In experiments on Sb2S3 (orthorhombic, Pnma), the Debye temperature is 310 K. At the r2SCAN+rVV10 level, Sb<sub>2</sub>S<sub>3</sub> [C2/m] shows a bulk over shear modulus of 1.98, a longitudinal sound speed of 2.83 km/s, a transverse sound speed of 1.56 km/s, a mean sound speed of 1.74 km/s, a Debye temperature of 175 K and a minimum lattice thermal conductivity of 0.38 W/(m K).
At the r2SCAN level, ZrCu<sub>7</sub>Ga<sub>5</sub> [Imm2] (remark: metallic, and in good metals electrons carry most of the heat) shows a bulk over shear modulus of 1.84, a longitudinal sound speed of 5.34 km/s, a transverse sound speed of 3.00 km/s, a mean sound speed of 3.34 km/s, a Debye temperature of 416 K and a minimum lattice thermal conductivity of 1.1 W/(m K).
At the r2SCAN level, Ti<sub>4</sub>Ni<sub>3</sub>Pd<sub>2</sub> [C2/m] (remark: metallic, and in good metals electrons carry most of the heat) shows a bulk over shear modulus of 3.29, a longitudinal sound speed of 5.56 km/s, a transverse sound speed of 2.59 km/s, a mean sound speed of 2.91 km/s, a Debye temperature of 361 K and a minimum lattice thermal conductivity of 1.0 W/(m K).
According to r2SCAN, BaNiPdZn [R3m] (remark: metallic, and in good metals electrons carry most of the heat) has a bulk over shear modulus of 2.43, a longitudinal sound speed of 3.62 km/s, a transverse sound speed of 1.87 km/s, a mean sound speed of 2.09 km/s, a Debye temperature of 221 K and a minimum lattice thermal conductivity of 0.52 W/(m K).
At the r2SCAN level, Ba<sub>3</sub>Mg<sub>8</sub>Zn<sub>3</sub> [Immm] (remark: metallic, and in good metals electrons carry most of the heat) shows a bulk over shear modulus of 1.91, a longitudinal sound speed of 3.69 km/s, a transverse sound speed of 2.05 km/s, a mean sound speed of 2.28 km/s, a Debye temperature of 221 K and a minimum lattice thermal conductivity of 0.46 W/(m K).
According to r2SCAN+rVV10, Ni<sub>3</sub>P<sub>2</sub>Se<sub>8</sub> [P-3m1] has a bulk over shear modulus of 2.10, a longitudinal sound speed of 2.72 km/s, a transverse sound speed of 1.47 km/s, a mean sound speed of 1.64 km/s, a Debye temperature of 170 K and a minimum lattice thermal conductivity of 0.38 W/(m K).
According to r2SCAN, Th2Ni7 [R-3m] (remark: metallic, and in good metals electrons carry most of the heat) has a bulk over shear modulus of 2.71, a longitudinal sound speed of 4.59 km/s, a transverse sound speed of 2.28 km/s, a mean sound speed of 2.56 km/s, a Debye temperature of 313 K and a minimum lattice thermal conductivity of 0.86 W/(m K).
At the r2SCAN level, Ag<sub>2</sub>Pd(NO<sub>2</sub>)<sub>4</sub> [P2<sub>1</sub>/c] shows a bulk over shear modulus of 3.60, a longitudinal sound speed of 2.79 km/s, a transverse sound speed of 1.26 km/s, a mean sound speed of 1.42 km/s, a Debye temperature of 178 K and a minimum lattice thermal conductivity of 0.53 W/(m K).
According to r2SCAN, V<sub>5</sub>Fe<sub>4</sub>P<sub>4</sub> [I4/m] (remark: metallic, and in good metals electrons carry most of the heat) has a bulk over shear modulus of 1.89, a longitudinal sound speed of 7.22 km/s, a transverse sound speed of 4.02 km/s, a mean sound speed of 4.48 km/s, a Debye temperature of 579 K and a minimum lattice thermal conductivity of 1.6 W/(m K).
According to r2SCAN, CaBi<sub>2</sub>PdO<sub>6</sub> [R3] has a bulk over shear modulus of 4.49, a longitudinal sound speed of 4.03 km/s, a transverse sound speed of 1.67 km/s, a mean sound speed of 1.89 km/s, a Debye temperature of 233 K and a minimum lattice thermal conductivity of 0.70 W/(m K).
At the r2SCAN level, UMn<sub>4</sub>P<sub>2</sub> [P4<sub>2</sub>/mnm] (remark: metallic, and in good metals electrons carry most of the heat) shows a bulk over shear modulus of 1.28, a longitudinal sound speed of 4.63 km/s, a transverse sound speed of 2.86 km/s, a mean sound speed of 3.16 km/s, a Debye temperature of 381 K and a minimum lattice thermal conductivity of 0.95 W/(m K).
According to r2SCAN, La<sub>2</sub>SiO<sub>5</sub> [C2/c] has a bulk over shear modulus of 1.64, a longitudinal sound speed of 5.04 km/s, a transverse sound speed of 2.93 km/s, a mean sound speed of 3.25 km/s, a Debye temperature of 388 K and a minimum lattice thermal conductivity of 0.98 W/(m K).
At the r2SCAN level, Y3Fe7Co2 [R-3m] (remark: metallic, and in good metals electrons carry most of the heat) shows a bulk over shear modulus of 1.83, a longitudinal sound speed of 5.30 km/s, a transverse sound speed of 2.98 km/s, a mean sound speed of 3.31 km/s, a Debye temperature of 395 K and a minimum lattice thermal conductivity of 1.0 W/(m K).
According to r2SCAN, Y<sub>4</sub>GePS<sub>2</sub> [P2/m] (remark: metallic, and in good metals electrons carry most of the heat) has a bulk over shear modulus of 1.44, a longitudinal sound speed of 5.84 km/s, a transverse sound speed of 3.50 km/s, a mean sound speed of 3.88 km/s, a Debye temperature of 407 K and a minimum lattice thermal conductivity of 0.89 W/(m K).
According to r2SCAN, Ba<sub>3</sub>In<sub>2</sub> [C2/c] (remark: metallic, and in good metals electrons carry most of the heat) has a bulk over shear modulus of 2.28, a longitudinal sound speed of 2.58 km/s, a transverse sound speed of 1.36 km/s, a mean sound speed of 1.52 km/s, a Debye temperature of 130 K and a minimum lattice thermal conductivity of 0.24 W/(m K).
At the r2SCAN level, Ti2Rh3Pt3 [Pmmm] (remark: metallic, and in good metals electrons carry most of the heat) shows a bulk over shear modulus of 1.79, a longitudinal sound speed of 5.65 km/s, a transverse sound speed of 3.20 km/s, a mean sound speed of 3.55 km/s, a Debye temperature of 435 K and a minimum lattice thermal conductivity of 1.1 W/(m K).
At the r2SCAN level, CaCr2Al10 [P4/nmm] (remark: metallic, and in good metals electrons carry most of the heat) shows a bulk over shear modulus of 1.36, a longitudinal sound speed of 7.22 km/s, a transverse sound speed of 4.40 km/s, a mean sound speed of 4.86 km/s, a Debye temperature of 567 K and a minimum lattice thermal conductivity of 1.4 W/(m K).
At the r2SCAN level, Zr5Si2Sb2 [Cmce] (remark: metallic, and in good metals electrons carry most of the heat) shows a bulk over shear modulus of 3.77, a longitudinal sound speed of 4.91 km/s, a transverse sound speed of 2.17 km/s, a mean sound speed of 2.45 km/s, a Debye temperature of 265 K and a minimum lattice thermal conductivity of 0.68 W/(m K).
According to r2SCAN+rVV10, BaTi<sub>4</sub>Se<sub>8</sub> [R-3m] (remark: metallic, and in good metals electrons carry most of the heat) has a bulk over shear modulus of 1.63, a longitudinal sound speed of 3.82 km/s, a transverse sound speed of 2.22 km/s, a mean sound speed of 2.46 km/s, a Debye temperature of 244 K and a minimum lattice thermal conductivity of 0.51 W/(m K).
At the r2SCAN level, YV2Ir2 [I4/mmm] (remark: metallic, and in good metals electrons carry most of the heat) shows a bulk over shear modulus of 2.78, a longitudinal sound speed of 4.91 km/s, a transverse sound speed of 2.42 km/s, a mean sound speed of 2.72 km/s, a Debye temperature of 309 K and a minimum lattice thermal conductivity of 0.79 W/(m K).
At the r2SCAN level, Mg<sub>2</sub>Ir<sub>3</sub>P [R-3m] (remark: metallic, and in good metals electrons carry most of the heat) shows a bulk over shear modulus of 2.26, a longitudinal sound speed of 5.13 km/s, a transverse sound speed of 2.70 km/s, a mean sound speed of 3.02 km/s, a Debye temperature of 364 K and a minimum lattice thermal conductivity of 0.96 W/(m K).
At the r2SCAN+U level, Bi<sub>2</sub>MnIrO<sub>8</sub> [Cmmm] (remark: metallic, and in good metals electrons carry most of the heat) shows a bulk over shear modulus of 1.99, a longitudinal sound speed of 4.99 km/s, a transverse sound speed of 2.74 km/s, a mean sound speed of 3.05 km/s, a Debye temperature of 389 K and a minimum lattice thermal conductivity of 1.1 W/(m K).
At the r2SCAN level, Ti<sub>6</sub>Zn<sub>5</sub>Al [Cmmm] (remark: metallic, and in good metals electrons carry most of the heat) shows a bulk over shear modulus of 3.51, a longitudinal sound speed of 5.44 km/s, a transverse sound speed of 2.47 km/s, a mean sound speed of 2.79 km/s, a Debye temperature of 334 K and a minimum lattice thermal conductivity of 0.94 W/(m K).
According to r2SCAN, V2W2Mo3 [C2/m] (remark: metallic, and in good metals electrons carry most of the heat) has a bulk over shear modulus of 2.41, a longitudinal sound speed of 5.86 km/s, a transverse sound speed of 3.03 km/s, a mean sound speed of 3.39 km/s, a Debye temperature of 409 K and a minimum lattice thermal conductivity of 1.1 W/(m K).
At the r2SCAN+rVV10 level, C<sub>6</sub>H<sub>10</sub>N<sub>3</sub>O<sub>6</sub>PZn [P-1] shows a bulk over shear modulus of 2.16, a longitudinal sound speed of 4.08 km/s, a transverse sound speed of 2.19 km/s, a mean sound speed of 2.44 km/s, a Debye temperature of 346 K and a minimum lattice thermal conductivity of 1.1 W/(m K).
At the r2SCAN+rVV10 level, Ag<sub>2</sub>MgGeSe<sub>4</sub> [I-4] shows a bulk over shear modulus of 4.37, a longitudinal sound speed of 3.66 km/s, a transverse sound speed of 1.53 km/s, a mean sound speed of 1.73 km/s, a Debye temperature of 176 K and a minimum lattice thermal conductivity of 0.43 W/(m K).
According to r2SCAN, Ba(ClO<sub>4</sub>)<sub>2</sub>·3H<sub>2</sub>O [P6<sub>3</sub>/m] has a bulk over shear modulus of 2.66, a longitudinal sound speed of 3.75 km/s, a transverse sound speed of 1.87 km/s, a mean sound speed of 2.10 km/s, a Debye temperature of 281 K and a minimum lattice thermal conductivity of 0.84 W/(m K).
At the r2SCAN level, Ba<sub>2</sub>InAlO<sub>5</sub> [Imma] shows a bulk over shear modulus of 1.90, a longitudinal sound speed of 5.70 km/s, a transverse sound speed of 3.17 km/s, a mean sound speed of 3.53 km/s, a Debye temperature of 423 K and a minimum lattice thermal conductivity of 1.1 W/(m K).
According to r2SCAN, Ti<sub>3</sub>Fe<sub>4</sub>Zn [P4/mmm] (remark: metallic, and in good metals electrons carry most of the heat) has a bulk over shear modulus of 2.14, a longitudinal sound speed of 5.40 km/s, a transverse sound speed of 2.90 km/s, a mean sound speed of 3.23 km/s, a Debye temperature of 405 K and a minimum lattice thermal conductivity of 1.1 W/(m K).
According to r2SCAN, SrAg<sub>6</sub>Al<sub>6</sub> [Immm] (remark: metallic, and in good metals electrons carry most of the heat) has a bulk over shear modulus of 2.24, a longitudinal sound speed of 4.63 km/s, a transverse sound speed of 2.45 km/s, a mean sound speed of 2.74 km/s, a Debye temperature of 311 K and a minimum lattice thermal conductivity of 0.77 W/(m K).
At the r2SCAN level, Ti<sub>5</sub>Si<sub>4</sub> [P4<sub>1</sub>2<sub>1</sub>2] (remark: metallic, and in good metals electrons carry most of the heat) shows a bulk over shear modulus of 1.48, a longitudinal sound speed of 8.16 km/s, a transverse sound speed of 4.87 km/s, a mean sound speed of 5.39 km/s, a Debye temperature of 649 K and a minimum lattice thermal conductivity of 1.6 W/(m K).
According to r2SCAN, Ca<sub>3</sub>C<sub>3</sub>Se [P-6m2] has a bulk over shear modulus of 1.96, a longitudinal sound speed of 6.02 km/s, a transverse sound speed of 3.31 km/s, a mean sound speed of 3.69 km/s, a Debye temperature of 412 K and a minimum lattice thermal conductivity of 0.99 W/(m K).